{"compound": "O2 Sc2 Te1", "space_group": "I4/mmm", "method": "HSE06 with spin–orbit coupling", "thermopower S (undoped, a direction, 300 K) [μV/K]": 522, "thermopower S (undoped, a direction, 600 K) [μV/K]": 304, "thermopower S (undoped, a direction, 900 K) [μV/K]": 230, "intrinsic Seebeck coefficient along the c axis at room temperature [μV/K]": 964, "intrinsic Seebeck coefficient along the c axis at 600 K [μV/K]": 575, "intrinsic Seebeck coefficient along the c axis at 900 K [μV/K]": 439}
{"compound": "Ba2 S5 Zn1 Zr1", "space_group": "Cmc21", "method": "r2SCAN with spin–orbit coupling", "remark": "The undoped crystal's own electrons and holes change the coefficient by 10 μV/K or more up to 10¹⁸ per cm³ at 900 K, and the second set's often at heavier doping and lower temperature too. Those values hang on the gap, and on giving electrons and holes the same relaxation time. r2SCAN usually makes a gap too narrow. HSE06 gives these bands a gap of 1.78 eV", "thermopower S (undoped, a direction, 600 K) [μV/K]": -805, "thermopower S (undoped, a direction, 900 K) [μV/K]": -576, "intrinsic Seebeck coefficient along the b axis at 600 K [μV/K]": 783, "intrinsic Seebeck coefficient along the b axis at 900 K [μV/K]": 621}